Compound	Symmetry	System	Method	Result
FrCsAt2	P4/mmm, no. 123	(001) plane strained biaxially by +0.8%	optB86b-vdW	cell volume per atom 51 Å³/atom
CdGaON	Pca21, no. 29	-	HSE	calculated min. direct gap 1.67 eV; calculated band gap with SOC 1.66 eV; ρ_calc 6.56 g/cm3; energy above the convex hull of competing phases 114 meV atom⁻¹